{"formula": "CaAs₃F₁₅", "sg": "P2₁2₁2₁", "xc": "r2SCAN shifted to the HSE06 gap", "threshold energy for direct absorption of 1 per micrometer [eV]": 7.28, "calculated offset of the absorption onset above the band gap [eV]": 0.08, "threshold energy for direct absorption of 10 per micrometer [eV]": 7.35, "optical absorption coefficient for vertical transitions at a wavelength of 589 nm [per μm]": 0.00, "limiting efficiency of a 0.5-micrometre-thick solar cell based on the direct absorption spectrum [%]": 0.0}
{"formula": "AgCa₃Ge₃", "sg": "Cmcm", "xc": "r²SCAN", "Ag-site Vzz [×10²¹ V/m²]": 14.2, "EFG asymmetry (Ag)": 0.03}
{"formula": "SrAs2S4", "sg": "Cc", "xc": "r2SCAN+rVV10", "hole band mass in a direction inclined at 10° to [100] [m_0]": 0.50, "hole effective mass mh* at 10° from the (001) normal [m_0]": 1.4, "hole mass along the b-axis [m_0]": 19}
{"formula": "herzenbergite (tin(II) sulfide)", "xc": "r2SCAN+rVV10", "rms vibrational amplitude of tin along a single axis at T = 298 K [Å]": 0.122, "rms vibrational amplitude of sulfur along a single axis at T = 298 K [Å]": 0.116}